Calculated properties

* MgAu6In (I4/mmm): r2SCAN Au 5d PDOS at EF (states/eV/Au atom) 0.088, In 5s PDOS at EF (states/eV/In atom) 0.15, In 5p PDOS at EF (states/eV/In atom) 0.48
* Cs2KIrCl6 (Fm-3m): r2SCAN+rVV10 highest pure quadrupole resonance frequency of chlorine 18.5 MHz
* Ba3In2O5Cl2 (I4/mmm), valence-band holes: HSE06 + spin-orbit coupling S at carrier concentration 1e+18 cm⁻³ and T = 900 K 651 μV K⁻¹, S at carrier concentration 1e+19 cm⁻³ and T = 900 K 453 μV K⁻¹, S at carrier concentration 1e+20 cm⁻³ and T = 900 K 255 μV K⁻¹, S at carrier concentration 1e+21 cm⁻³ and T = 900 K 76 μV K⁻¹
* ScGe (Cmcm), applied [001]–[100] shear of +3%: PBEsol DOS within ~0.2 eV of EF 0.504 states/eV per atom, mean magnitude of the group velocity on the Fermi surface 4.456 10⁵ m/s, total energy per atom referenced to zero strain 5.732 meV atom⁻¹, shear stress component 3.315 GPa
* FeIr5 (Cm): r2SCAN intraband plasma frequency 4.29 eV, Fermi velocity vF (rms) 3.29 ×10⁵ m/s, electrical resistivity times electron MFP 10.1 ×10⁻¹⁶ Ω m², plasma frequency along the direction where it is lowest 2.83 eV, largest principal plasma frequency 6.11 eV, ρ × λ (best axis) 5.61 ×10⁻¹⁶ Ω m²
* YRh2B2C (I4/mmm): r2SCAN number of 4d electrons per yttrium atom in filled states 1.7, centroid of the occupied Y 4d PDOS (EF = 0) -3.16 eV, number of 4d electrons per rhodium atom in filled states 8.2, centroid of the occupied Rh 4d PDOS (EF = 0) -2.69 eV, number of 2p electrons per boron atom in filled states 2.4, centroid of the occupied B 2p PDOS (EF = 0) -4.57 eV
* Zn3CoFe8O16 (P-4m2): r2SCAN+U shifted to the HSE06 gap calculated absorption edge offset above Eg 0.90 eV, photon energy hν at the 10 per micron onset of direct absorption 3.61 eV, α_dir(589 nm) 0.00 per μm, maximum theoretical PV efficiency for a 0.5-micrometer-thick absorber (direct absorption only) 4.9 %
* C18H4Cl4Sb4S4 (P-1): rVV10 (remark: doubtful: the cells may differ in a second way, such as a distortion that only some of them made, so their differences needn't come from the stated change) effective mass of electrons 1.26 m₀